Compound	Space group	Case	Functional	Energy in LDA above the mixture of its competing phases [meV per atom]
Ca$_2$Be$_2$ZrN$_4$	P2$_1$/c, No. 14	compare: mixture	LDA against the same mixture	48
PdBe$_{12}$	I4/mmm, No. 139	compare: mixture	LDA against the same mixture	92